First-principles data

TiNb3O6 in R-3; Boltzmann equation in r2SCAN; off-diagonal share of the lattice thermal conductivity at 300 K from r2SCAN Boltzmann transport 2.77 %; κL,max/κL,min at 300 K (r2SCAN, BTE) 1.19; minimum principal component of κph(300 K) from the BTE at the r²SCAN level 10.96 W/mK; mean phonon Γ/ω (r2SCAN, 300 K) 1.2 %; lattice thermal conductivity (κxx + κyy + κzz)/3 at 300 K (r2SCAN, BTE) 11.64 W/mK
GaAl3O6 in No. 2; Boltzmann equation in r2SCAN; off-diagonal share of the lattice thermal conductivity at 300 K from r2SCAN Boltzmann transport 2.68 %; κL,max/κL,min at 300 K (r2SCAN, BTE) 1.34; minimum principal component of κph(300 K) from the BTE at the r²SCAN level 18.83 W/mK; average phonon linewidth-to-frequency ratio at 300 K from the Boltzmann transport equation with r2SCAN 0.82 %; lattice thermal conductivity (κxx + κyy + κzz)/3 at 300 K in r2SCAN 22.12 W/mK